* MoNb2Ti [Fm-3m]: r2SCAN meta-GGA unit-cell volume 271.3 Å³, number of formula units Z 4
* Ag2BaGeTe4 [I222]: HSEsol unit-cell volume 504.0 Å³, number of formula units Z 2, volume per atom 31.50 Å³
* GaHfSe3 [C2/m]: r²SCAN+rVV10 unit-cell volume (Z = 4) 516.6 Å³, volume per atom 25.83 Å³
* c-S2Ti: DFT-LDA unit-cell volume (48 atoms) 856.5 Å³
* CdHg2Te4Zn [R3m]: DFT (PBEsol) unit-cell volume (hexagonal axes) 788.0 Å³, number of formula units Z 3
* CdCo3Al2 [P4/mmm]: DFT-LDA unit-cell volume 71.44 Å³, number of atoms in the cell 6
* SeTi [P-6m2]: r2SCAN meta-GGA unit-cell volume 34.20 Å³, number of atoms in the cell 2
* Al2InP3 [P3m1]: PET-MAD-S 1.6+D3(BJ) (machine-learned potential) unit-cell volume (Z = 1) 131.2 Å³
* AsCuIn2Se2 [I-4m2]: vdW-DF2 unit-cell volume (Z = 2) 353.8 Å³
* BiGaIn2Se6 [R3]: PET-OMat-S (machine-learned potential) unit-cell volume (hexagonal axes) 806.1 Å³, number of formula units Z 3
* GeHf3 [P42/n]: r2SCAN meta-GGA unit-cell volume 647.7 Å³, number of atoms in the cell 32
* PtPdF8 [C2]: DFT (PBE) unit-cell volume 274.9 Å³, number of atoms in the cell 20
* B2Se3 [Cmc21]: DFT (PBEsol) unit-cell volume 336.5 Å³, number of formula units Z 4
* SnSiO4 [C2]: MACE-MPA-0 (machine-learned potential) unit-cell volume 450.1 Å³, number of formula units Z 4
* Ruddlesden-Popper Sr2TiO4 [I4/mmm]: revTPSS unit-cell volume (Z = 2) 191.4 Å³
* La2O4Zn [I4/mmm]: MACE-MPA-0+D3(BJ) (machine-learned potential) unit-cell volume 192.2 Å³, number of atoms in the cell 14
* Cl6Na2Pb [P-3m1]: HSE06 hybrid DFT (remark: doubtful: two programs disagree under PBEsol) unit-cell volume (Z = 1) 312.3 Å³
* SiTeS [Ima2]: rVV10 unit-cell volume (Z = 4) 363.4 Å³
* BaBi4Pb4S2Sr3 [Amm2]: r2SCAN meta-GGA unit-cell volume 1042 Å³, number of formula units Z 2, volume per atom 37.20 Å³
* TlInP2 [P4/mmm]: DFT (PBEsol) unit-cell volume 90.86 Å³, number of atoms in the cell 4
* Br6In2Sn [R3]: HSE06+D3 unit-cell volume (hexagonal axes) 863.7 Å³, number of formula units Z 3
* VSe2 [P-3m1]: rev-vdW-DF2 unit-cell volume 59.00 Å³, number of formula units Z 1, volume per atom 19.67 Å³
* GaNi4Zr [F-43m]: r2SCAN meta-GGA unit-cell volume (24 atoms) 304.9 Å³
* Mo3Ta4 [R-3m]: EAM (force field) unit-cell volume (hexagonal axes) 355.3 Å³, number of atoms in the cell 21
* Cu3Mg2O6Ta [C2/m]: r2SCAN meta-GGA unit-cell volume 282.5 Å³, number of atoms in the cell 24, volume per atom 11.77 Å³
* CO2 [Cmce]: PBE0 unit-cell volume (Z = 4) 216.7 Å³
* C2K2MgO6 [R-3m]: MS2 unit-cell volume (hexagonal axes, Z = 3) 397.3 Å³
* Sb2SeTe2 [C2/m]: PBE+D3(BJ) unit-cell volume (20 atoms) 579.7 Å³
* Mo2Se2Te4W [P3m1]: rev-vdW-DF2 unit-cell volume (9 atoms) 219.7 Å³
* O6Sr3W [C2/m]: r2SCAN meta-GGA unit-cell volume 297.3 Å³, number of formula units Z 2
* Ca2H6Os [Fm-3m]: PET-MAD-S 1.6 (machine-learned potential) unit-cell volume 373.0 Å³, number of atoms in the cell 36
* Mg2Pb4Se5Te [P3m1]: vdW-DF unit-cell volume (12 atoms) 453.1 Å³, volume per atom 37.76 Å³